Simulation summary

formula & space group & method & result \\
\hline
NbTa2CN2 & Amm2 & PET-MAD-S 1.6 (machine-learned potential) & volume of the conventional unit cell 139.6 Å³; number of atoms in the cell 12 \\
W & Fm-3m & vdW-DF3-opt1 & volume of the conventional unit cell 64.43 Å³; number of atoms in the cell 4 \\
Sr2SI2 & P-3m1 & optB88-vdW & volume of the conventional unit cell (Z = 1) 187.2 Å³ \\
CuZrGe & P63/mmc & HSE06 & volume of the conventional unit cell (Z = 2) 97.68 Å³ \\
PbPdLa & P-62m & PBEsol & volume of the conventional unit cell 217.5 Å³; number of atoms in the cell 9 \\
NaBrO3 & P213 & rev-vdW-DF2 & volume of the conventional unit cell 300.0 Å³; number of formula units Z 4 \\
PtMgSc3P5 & P63mc & r2SCAN+rVV10 & volume of the conventional unit cell 731.6 Å³; number of formula units Z 4 \\
Si2CGe & P3m1 & PBE & volume of the conventional unit cell (Z = 2) 125.1 Å³; volume per atom 15.63 Å³ \\
BaIr2P2 & I4/mmm & r²SCAN & volume of the conventional unit cell (Z = 2) 199.9 Å³ \\
RhRbS2 & P-3m1 & PBEsol & volume of the conventional unit cell 83.02 Å³; number of formula units Z 1 \\
Co3Ir3WTa & Amm2 & r²SCAN & volume of the conventional unit cell 214.8 Å³; number of atoms in the cell 16; volume per atom 13.42 Å³ \\
Cr2MnTe4 & Fdd2 & r²SCAN & volume of the conventional unit cell 1430 Å³; number of atoms in the cell 56 \\
BaSnRuO5 & R3m & HSE06 & volume of the conventional unit cell (hexagonal axes, Z = 12) 1220 Å³ \\
alpha-quartz SiO2 & P3221 & PET-MAD-S 1.6 (machine-learned potential) & volume of the conventional unit cell (9 atoms) 113.8 Å³ \\
PaSr2P3 & C2/c & r2SCAN+rVV10 & volume of the conventional unit cell 633.8 Å³; number of formula units Z 4 \\
Sn2NiBa & Cmcm & r²SCAN & volume of the conventional unit cell (Z = 4) 419.8 Å³ \\
Al3Ru2Ni3 & Pmm2 & PET-OMat-S (machine-learned potential) & volume of the conventional unit cell 101.0 Å³; number of formula units Z 1 \\
Si2O3Cl2 & P321 & BEEF-vdW & volume of the conventional unit cell (7 atoms) 168.0 Å³ \\
CrB-type VB & Cmcm & PBEsol & volume of the conventional unit cell (Z = 4) 70.92 Å³; volume per atom 8.866 Å³ \\
NbCrPbO6 & P-31c & r2SCAN+U & volume of the conventional unit cell (Z = 2) 212.0 Å³; volume per atom 11.78 Å³ \\
Fe2Na3S4 & Cm & r²SCAN & volume of the conventional unit cell 401.0 Å³; number of atoms in the cell 18 \\
chalcopyrite GaCuSe2 & - & PBE0 & volume of the conventional unit cell 353.9 Å³; number of atoms in the cell 16 \\
Ca3La2 & R-3m & PET-OMat-S (machine-learned potential) & volume of the conventional unit cell (hexagonal axes) 603.6 Å³; number of atoms in the cell 15 \\
Pt2NiGa & P4/mmm & MS-B86bl & volume of the conventional unit cell 54.31 Å³; number of formula units Z 1 \\
Ba6S5 & C2/m & PBEsol & volume of the conventional unit cell (Z = 2) 758.6 Å³ \\
TaLiSe3 & R3c & MACE-MPA-0 (machine-learned potential) & volume of the conventional unit cell (hexagonal axes) 672.1 Å³; number of atoms in the cell 30 \\
AlIn2N3 & R3 & r²SCAN & volume of the conventional unit cell (hexagonal axes) 493.2 Å³; number of atoms in the cell 36 \\
SrMg2Ag4 & I4/mmm & PET-OMat-S (machine-learned potential) & volume of the conventional unit cell 306.6 Å³; number of atoms in the cell 14; volume per atom 21.90 Å³ \\
LiPbGdSe3 & C2/m & r2SCAN+rVV10 & volume of the conventional unit cell (Z = 4) 607.4 Å³; volume per atom 25.31 Å³ \\
MgTaPt2 & P4/mmm & SCAN+rVV10 & volume of the conventional unit cell (Z = 1) 60.85 Å³ \\
PbCsF3 & R3c & rev-vdW-DF2 & volume of the conventional unit cell (hexagonal axes) 669.6 Å³; number of formula units Z 6 \\
InRuPa & C2/m & r²SCAN & volume of the conventional unit cell 264.7 Å³; number of atoms in the cell 12 \\